| formula | symmetry | functional | E_hull [meV/atom] | atomization energy per atom [eV per atom] | ρ [g/cm^3] |
|---|---|---|---|---|---|
| ε-VO(PO4) | Cc, monoclinic | r2SCAN | 0.0 | 5.61 | 3.29 |